According to DFT (r2SCAN), Pd₄InAl₃ in R3̄m, no. 166 has a (ρλ)_max (worst transport axis) of 10.0 ×10⁻¹⁶ Ω m². According to DFT (r2SCAN), BiSc6Se2S3 in C2/m has a (ρλ)_max (worst transport axis) of 41.3 ×10⁻¹⁶ Ω m². At the DFT (r2SCAN) level, Mg₅Ga₆ in Cmmm, no. 65 shows a (ρλ)_max (worst transport axis) of 44.9 ×10⁻¹⁶ Ω m². According to DFT (r2SCAN), Ba2MgAg6Zn in C2/m has a (ρλ)_max (worst transport axis) of 23.5 ×10⁻¹⁶ Ω m².